Simulation summary

r2SCAN predicts that orthorhombic CaSF (No. 64) has a S 3p orbital occupancy per atom of 4.7, an occupied S 3p band center relative to the valence band maximum of -3.61 eV, a F 2p orbital occupancy per atom of 5.8 and an occupied F 2p band center relative to the valence band maximum of -6.55 eV.
HSE06 + spin-orbit coupling predicts that negative charge carriers (e⁻) in monoclinic BaAu2(SO4)4 (No. 12) (remark: The electrons are so heavy that they may hop rather than move in bands, which the calculation assumes) has a peak relaxation-time-normalized power factor at 300 K of 2.5 ×10¹⁰ W/(m K² s), a peak relaxation-time-normalized power factor at 600 K of 2.6 ×10¹⁰ W/(m K² s) and a peak relaxation-time-normalized power factor at 900 K of 2.9 ×10¹⁰ W/(m K² s).